Crystal	Symmetry	Functional	Result
CuHfRuSc	F-43m	r2SCAN+rVV10	cell volume 264.7 Å³; number of formula units Z 4
HfVS4	P2/m	PBE+D3(BJ)	cell volume (6 atoms) 113.2 Å³
CaP2	Pna21	DFT (r2SCAN)	cell volume (12 atoms) 301.6 Å³
AsSb3Se3Te3	Cm	PBE+D3(BJ)	cell volume (20 atoms) 552.8 Å³
BrIN2Zn4	P21	DFT-PBE	cell volume 315.4 Å³; number of formula units Z 2
MnO2	R-3m	DFT-PBE	cell volume (hexagonal axes, Z = 3) 116.3 Å³
HgO2Sr	R-3m	r2SCAN+rVV10	cell volume (hexagonal axes) 238.3 Å³; number of formula units Z 3; volume per atom 19.86 Å³
AuCoFe	Pmm2	SevenNet-l3i5 (machine-learned potential)	cell volume (6 atoms) 83.89 Å³; volume per atom 13.98 Å³